| Formula | Symmetry | System | Method | Remark | Result |
|---|---|---|---|---|---|
| SrPdZnSn2 | P4/nmm | - | DFT (r2SCAN) | - | 450 nm reflectance 47 %; 550 nm reflectance 43 %; 633 nm reflectance 58 %; 650 nm reflectance 59 % |
| film of TaN(101̄1) [P6̄m2] on BaO₂(001) [I4/mmm] | - | - | r2SCAN+rVV10 | - | shortest interfacial contact distance 2.02 angstrom; interface dipole Δ 0.11 eV |
| Rb2SbBr5 | I4mm | - | r2SCAN+rVV10 | - | electron DOS effective mass 1.2 m_0; 300 K effective density of conduction-band states N_C 3.3e+19 cm^-3; gap to the next-higher conduction band 0.71 eV; hole eff. mass 1.8 m_0; m*_DOS,h 4.7 m_0; effective valence band density of states (300 K) 2.6e+20 cm^-3 |
| YTe2Se | Cmcm | - | r2SCAN+rVV10 | - | real part of the dielectric function at 633 nm -4.5; Im(ε) at 633 nm 2.3 |
| orthorhombic HfMnSe₅Sr₂ | Cmc2₁, No. 36 | 300 K | r2SCAN+rVV10 | - | grain-interior phonon thermal conductivity parallel to a at 100 nm grain size 1.5 W/(m·K); lattice thermal conductivity along the b axis within a single 100 nm grain 0.59 W/(m·K); κ_L along c in a single 100 nm grain 0.54 W/(m·K) |
| orthorhombic Al₂Sr₃ | Cmmm, No. 65 | - | DFT (r2SCAN) | - | bare plasma frequency ω_pl 2.52 eV; Fermi-surface rms average of v_F 3.16 ×10⁵ m/s; figure of merit ρ_0λ 26.8 ×10⁻¹⁶ Ω m²; minimum unscreened plasma frequency 2.23 eV; highest plasma frequency ω_p in any direction 2.66 eV; ρλ product along the best axis 23.0 ×10⁻¹⁶ Ω m² |
| triclinic Ba₂ClCo₄O₇ | P1̄, No. 2 | - | r2SCAN+U | - | volumetric mass density 5.04 g/cm3 |
| monoclinic bismuth metaphosphate | P2₁/c, No. 14 | - | r2SCAN shifted to the HSE06 gap | - | direct-transition absorption onset at α = 1 × 10⁴ cm⁻¹ 6.26 eV; calculated absorption edge offset above E_g 0.05 eV; direct-transition absorption onset at α = 10 × 10⁴ cm⁻¹ 6.50 eV; optical absorption coefficient for vertical transitions at a wavelength of 589 nm 0.00 per μm; photovoltaic efficiency limit of a 0.5 μm film from direct optical transitions 0.0 % |
| NiSi₂ contact on Si(111), with Be segregation | - | - | DFT (r2SCAN) | - | interface energy E_int 0.31 J m-2 |
| InGa3Al2N6 | C222 | - | DFT (PBEsol) | - | hole conductivity effective mass (directional harmonic mean) 0.426 m_0; arithmetic mean of the Voigt and Reuss shear moduli 95.65 GPa; aggregate Young's modulus Y (VRH) 244.2 GPa; Poisson's ratio (Voigt–Reuss–Hill average) 0.277; Vickers hardness predicted by an empirical model 14.44 GPa |
| tetragonal Ag₂CsF₇Hg₂ | I4/mmm, No. 139 | - | hybrid DFT (HSE06) | - | calculated band-gap energy 1.39 eV |
| triclinic C₂FeMgO₆ | P1̄, No. 2 | 300 K | r2SCAN+U | - | phonon frequency at which cumulative κ_lat reaches 50% of the total 118 1/cm; phonon frequency at which cumulative κ_lat reaches 90% of the total 255 1/cm |
| orthorhombic LiNaTe | Pnma, No. 62 | - | r2SCAN+rVV10 | - | CBM effective mass 0.25 m_0 |
| C6H10Cl6O2 | P21/c | - | r2SCAN+rVV10 shifted to the HSE06 gap | - | long-wavelength refractive index 1.63; electronic contribution to the dielectric constant 2.66; n at 589 nm 1.65; optical birefringence (λ → ∞) 0.097; Δn at 589 nm 0.102; Abbe coefficient 59 |
| MnCrS4 | P2/m | - | r2SCAN+rVV10 | - | real part of the dielectric function at 633 nm 7.2; Im(ε) at 633 nm 7.8 |
| tetragonal CoNi₂V | P4/mmm, No. 123 | - | DFT (r2SCAN) | - | volume-normalized absorption cross section of a small nanosphere in water (400–700 nm) 7.4 μm²/μm³; volume-normalized absorption cross section of a small nanosphere in water (700–1350 nm) 2.4 μm²/μm³ |
| tetragonal CeF₄Li | I4₁/a, No. 88 | - | r2SCAN+U | - | E_hull 31 meV per atom; volumetric mass density 4.60 g/cm3 |
| Ag2CO3 | P21/m | (11-1) surface, ending in AgO over C, from the bulk band edges | DFT (r2SCAN) | - | surface ionisation energy 5.26 eV |
| tetragonal Al₄GeIr | I4₁/amd, No. 141 | - | DFT (r2SCAN) | - | compression modulus 110 GPa |
| RbCaNbS4 | P21/m | - | r2SCAN + spin-orbit coupling | - | SOC-induced valence-band spin splitting 0.00 meV; k-linear spin-splitting coefficient of the valence band 0.00 eV Å; CB spin splitting 0.00 meV; conduction-band spin-splitting coefficient α 0.00 eV Å |
| trigonal Ca₂Ga₇Mg₁₂ | P3̄, No. 147 | - | DFT (r2SCAN) | - | C11 99.7 GPa; C12 21.6 GPa; C13 37.9 GPa; C33 43.0 GPa; C44 35.7 GPa; C14 -3.5 GPa |
| triclinic CaI₂·8H₂O | P1̄, No. 2 | - | r2SCAN+rVV10 | - | calculated minimum direct band gap 4.28 eV; calculated energy gap including spin-orbit interaction 4.09 eV |
| orthorhombic Hg₄S₂SeTe | Pmm2, No. 25 | neutral antisite mercury on the tellurium sublattice, 32-site supercell, all Δμ = 0 relative to the elemental phases | hybrid DFT (HSE06) | doubtful: it includes the strain energy of another functional's geometry | E_form 1.27 eV |
| rhombohedral K₇NbO₂₄S₆ | R3̄, No. 148 | - | DFT (r2SCAN) | - | avg. Bader charge (K) 0.90 e; avg. Bader charge (Nb) 2.97 e; avg. Bader charge (S) 4.07 e; avg. Bader charge (O) -1.40 e |